Simulation summary

We ran r2SCAN+rVV10 on monoclinic MoO2(010) on rhombohedral LiRhO2(10-14) (remark: this method failed a lab check: work of separation) and found that its work per unit area to separate the interface into two free surfaces is 1.42 J m⁻².
When orthorhombic Ta3I7(001) on tetragonal Cu2ZnSnS4(001), lattice match 2 is calculated with r2SCAN+rVV10, the work per unit area to separate the interface into two free surfaces is 0.252 J m⁻², the shortest nearest-neighbour distance across the interface is 2.58 Å and the interface dipole Δ is -0.538 eV.
We ran r2SCAN+rVV10 on tetragonal Sn(100) on cubic Pd3Sn(110), lattice match 4 and found that its work per unit area to separate the interface into two free surfaces is 2.71 J m⁻², its shortest nearest-neighbour distance across the interface is 2.63 Å and its Φ(film) − Φ(substrate) is -0.169 eV.
When cubic KBr(110) on cubic ZnSe(110) is calculated with r2SCAN+rVV10, the work per unit area to separate the interface into two free surfaces is 0.238 J m⁻², the shortest nearest-neighbour distance across the interface is 2.51 Å and the interface dipole Δ is -0.958 eV.
When CuPd(110) on CaCO3(10−14) (calcite structure) is calculated with r2SCAN+rVV10 (remark: this method failed a lab check: a work of adhesion's change between two substrates), the reversible work per unit area to separate the interface into two free surfaces is 0.720 J m⁻², the work of adhesion (capped at twice the metal surface energy) is 0.721 J m⁻² and the contact angle is 129 °.
We ran r2SCAN+rVV10 on cubic LaSb(100) on cubic BaS(100) (remark: this method failed a lab check: work of separation) and found that its work per unit area to separate the interface into two free surfaces is 1.03 J m⁻².
When I-4 Ni3P(110) on R-3m SrSn2As2(0001) is calculated with r2SCAN+rVV10, the work per unit area to separate the interface into two free surfaces is 1.23 J m⁻², the shortest nearest-neighbour distance across the interface is 2.47 Å and the Φ(film) − Φ(substrate) is 1.10 eV.
We ran r2SCAN+rVV10 on P-4m2 AlInP2(112) [zincblende (110)] on F-43m AlAs(110) and found that its reversible work per unit area to separate the interface into two free surfaces is 2.00 J m⁻², its smallest atom-to-atom distance between the two slabs is 2.36 Å and its interface dipole Δ is 0.00 eV.
We ran r2SCAN+rVV10 on rhombohedral AgScO2(01-12) on cubic Si(110) and found that its work per unit area to separate the interface into two free surfaces is 2.05 J m⁻², its shortest nearest-neighbour distance across the interface is 1.67 Å and its interface dipole Δ is -1.65 eV.
When P-4m2 AlInP2(100) [zincblende (110)] on P-3m1 Sm2O2S(0001) is calculated with r2SCAN+rVV10, the work per unit area to separate the interface into two free surfaces is 1.00 J m⁻², the shortest nearest-neighbour distance across the interface is 1.77 Å and the interface dipole Δ is 1.90 eV.
We ran r2SCAN+rVV10 on cubic Co2MnGa(111) on cubic Pb(111) and found that its work per unit area to separate the interface into two free surfaces is 2.58 J m⁻², its shortest nearest-neighbour distance across the interface is 2.57 Å and its Φ(film) − Φ(substrate) is 0.61 eV.
We ran r2SCAN+rVV10 on I4/mmm In(101) on P63/mmc Hf(0001) and found that its work per unit area to separate the interface into two free surfaces is 2.74 J m⁻², its shortest nearest-neighbour distance across the interface is 3.08 Å and its Φ(film) − Φ(substrate) is -0.668 eV.
When orthorhombic Cr3C(010) on trigonal Sb2Te(0001) is calculated with r2SCAN+rVV10, the work per unit area to separate the interface into two free surfaces is 2.78 J m⁻², the shortest nearest-neighbour distance across the interface is 2.59 Å and the Φ(film) − Φ(substrate) is 0.13 eV.
We ran r2SCAN+rVV10 on I41/amd Sn(101) on Pnma ZrPtGe(001) and found that its work per unit area to separate the interface into two free surfaces is 2.26 J m⁻², its shortest nearest-neighbour distance across the interface is 2.64 Å and its Φ(film) − Φ(substrate) is -0.650 eV.
When Rh(111) in contact with HfN(001) (rock salt type) is calculated with r2SCAN+rVV10 (remark: this method failed its lab check), the reversible work per unit area to separate the interface into two free surfaces is 4.40 J m⁻², the work of adhesion (capped at twice the metal surface energy) is 4.40 J m⁻² and the contact angle is 50 °.
We ran r2SCAN+rVV10 on Rh(111) on Ti2N(111) (anti-rutile structure) (remark: this method failed its lab check) and found that its reversible work per unit area to separate the interface into two free surfaces is 4.38 J m⁻², its work of adhesion (capped at twice the metal surface energy) is 4.38 J m⁻² and its contact angle is 50 °.